{"formula": "Ti5Ni2Zn4", "sg": "Pbam", "xc": "DFT (r2SCAN)", "unit-cell volume [Å³]": 319.7, "number of atoms in the cell": 22}